| crystal | space group | functional | remark | result |
|---|---|---|---|---|
| magnesium titanium nitride (MgTi4N2) | Cmcm | DFT-r2SCAN | - | conventional cell volume (28 atoms) 364.8 Å³ |
| intermetallic Mg3Ir8Tl4Sn3 | P4/mmm | DFT-r2SCAN | - | conventional cell volume 318.8 Å³; number of formula units Z 1 |
| TaW4MoN6 | P3m1 | DFT-r2SCAN | - | conventional cell volume 143.6 Å³; number of atoms in the cell 12; volume per atom 11.97 Å³ |
| Cr | Im-3m | DFT-PBEsol | doubtful | conventional cell volume 22.04 Å³; number of atoms in the cell 2 |
| zirconium tantalum carbide (ZrTa2C3) | P-3m1 | PET-OMat-S (machine-learned potential) | - | conventional cell volume (6 atoms) 70.55 Å³; volume per atom 11.76 Å³ |
| Er2Co2Sn | Immm | DFT-r2SCAN | - | conventional cell volume (Z = 2) 193.8 Å³; volume per atom 19.38 Å³ |
| Ga2Si4O11 | P-1 | r²SCAN+rVV10 | - | conventional cell volume 227.1 Å³; number of atoms in the cell 17; volume per atom 13.36 Å³ |
| InAl5P3As3 | P1 | DFT-PBE | - | conventional cell volume 276.2 Å³; number of atoms in the cell 12 |